## Fe-Al-Ga compound Fe2Al3Ga [C2, No. 5]
GGA-PBEsol results
unit cell volume: 150.6 Å³
number of formula units Z: 2

## Ba2SnTiO6 (barium tin titanium oxide) [Fm-3m, No. 225]
GGA-PBEsol results
unit cell volume (40 atoms): 531.8 Å³

## Ho3Ni3C2 (holmium nickel carbide) [Imm2, No. 44]
r²SCAN results
unit cell volume (16 atoms): 252.8 Å³
volume per atom: 15.80 Å³

## C15 TaCo2 [Fd-3m]
B3LYP results
unit cell volume (Z = 8): 333.1 Å³

## La2AgAs [Cmcm]
r²SCAN results
unit cell volume: 484.4 Å³
number of atoms in the cell: 16

## copper germanium selenide (Cu2GeSe3) [Cmc21, No. 36]
vdW-DF2 results
unit cell volume (24 atoms): 597.7 Å³

## ordered Ba0.5Sr0.5CuSi [P-3m1, No. 164]
r²SCAN results
unit cell volume (6 atoms): 143.0 Å³

## TiVMoSi6 (titanium vanadium molybdenum silicide) [P2, No. 3]
r²SCAN results
unit cell volume (9 atoms): 119.5 Å³

## Pt-Au compound PtAu2 [C2/m, No. 12]
GGA-PBEsol results
unit cell volume: 195.5 Å³
number of atoms in the cell: 12

## Tl2LiYI6 [Fm-3m]
HSE06 results
unit cell volume (40 atoms): 1651 Å³
volume per atom: 41.27 Å³

## KSn3P3 (potassium tin phosphide) [P3m1, No. 156]
r2SCAN+rVV10 results
unit cell volume (Z = 1): 183.9 Å³

## Co2V2O7 [P21/c]
r2SCAN+U results
unit cell volume: 515.2 Å³
number of formula units Z: 4
volume per atom: 11.71 Å³

## Zr3Zn3C [Fd-3m]
r²SCAN results
unit cell volume (Z = 16): 1808 Å³

## SiSSe [Ima2, No. 46]
r2SCAN+rVV10 results
remark: doubtful: it relaxed to a cell whose proportions differ from the given one's by over 8%
unit cell volume: 317.1 Å³
number of atoms in the cell: 12

## Nb-Mo compound Nb2Mo [P-3m1, No. 164]
r²SCAN results
unit cell volume (Z = 1): 51.27 Å³

## Au2CdGeSe3Te [Cm]
r²SCAN results
unit cell volume (Z = 2): 435.3 Å³

## lithium indium telluride (LiInTe2) [Pmc21, No. 26]
r2SCAN+rVV10 results
unit cell volume (8 atoms): 261.2 Å³

## Pd-Cu-Sn compound PdCuSn8 [C222, No. 21]
GGA-PBE results
unit cell volume (20 atoms): 507.3 Å³

## Hf2RuVO8 [Cmm2]
GGA-PBEsol results
unit cell volume (Z = 2): 267.7 Å³
volume per atom: 11.16 Å³

## MnCrVO4 (manganese chromium vanadium oxide) [Imma, No. 74]
r2SCAN+U results
unit cell volume (Z = 4): 306.3 Å³

## SnMgPAs [I212121, No. 24]
r²SCAN results
unit cell volume (16 atoms): 419.7 Å³

## Ti3CN2 [Cmcm]
MACE-MPA-0 (machine-learned potential) results
unit cell volume (Z = 4): 233.1 Å³

## Ga2AlP2As [P3m1]
GGA-PBE results
unit cell volume (6 atoms): 130.6 Å³
volume per atom: 21.77 Å³

## Ca-Pt-Cd compound Ca2Pt2Cd [Immm, No. 71]
r²SCAN results
unit cell volume: 223.8 Å³
number of formula units Z: 2
volume per atom: 22.38 Å³